{"formula": "Sn4S7Se", "sg": "#160", "case": "at 4.5 GPa", "xc": "DFT (PBEsol)", "remark": "without LO-TO splitting", "top optical phonon [cm-1]": 330}
{"formula": "wurtzite InSb", "sg": "P63mc", "case": "Sn on In's site", "xc": "HSE06 hybrid DFT", "transition level above valence band (+1/0) [eV]": 0.37, "transition level below conduction band (+1/0) [eV]": 0.00}
{"formula": "MnTi6P2", "sg": "#189", "case": "(10-10) face, 5.9 Å thick", "xc": "DFT (PBEsol)", "density of states within about 0.2 eV of the Fermi level [states/eV per atom]": 1.072, "spin polarisation near the Fermi level [%]": -7.78, "largest spin moment on one atom [μB]": 0.565}
{"formula": "RhNi3La2", "sg": "#166", "xc": "r2SCAN meta-GGA", "states at the Fermi level per eV per atom of its element (La 5d)": 0.45, "states at the Fermi level per eV per atom of its element (La 4f)": 0.061, "states at the Fermi level per eV per atom of its element (Ni 3d)": 0.55, "states at the Fermi level per eV per atom of its element (Rh 4d)": 0.41}
{"formula": "FeNi2Au", "sg": "I4/mmm", "xc": "r2SCAN meta-GGA", "volume [Å³/atom]": 13}
{"formula": "ZnNiPtTi", "sg": "#119", "xc": "DFT-LDA", "density of states within about 0.2 eV of the Fermi level [states/eV per atom]": 0.658, "mean Fermi velocity [10⁵ m/s]": 1.588}
{"formula": "NaC9H7O7", "sg": "P-1", "case": "-0.5% uniaxial strain along [001]", "xc": "r2SCAN+D3(BJ)", "remark": "without LO-TO splitting", "top optical phonon [cm-1]": 3589}
{"formula": "InBi2S4F", "sg": "#12", "xc": "r2SCAN meta-GGA", "calculated gap slope with log volume [eV]": 3.38, "calculated least direct gap slope with log volume [eV]": 5.31}